{"compound": "Mn5Si3O12", "space_group": "Ia-3d", "method": "vdW-DF-cx", "magnetization M [Bohr magnetons per atom]": 0.15}
{"compound": "RuMnMg2N4", "space_group": "Cm", "method": "DFT-r2SCAN", "magnetization M [Bohr magnetons per atom]": 0.12}
{"compound": "Au3Mn", "space_group": "P4/mmm", "method": "DFT-r2SCAN", "magnetization M [Bohr magnetons per atom]": 0.00}
{"compound": "GeVO4", "space_group": "Cmmm", "method": "r2SCAN+U", "magnetization M [Bohr magnetons per atom]": 0.00}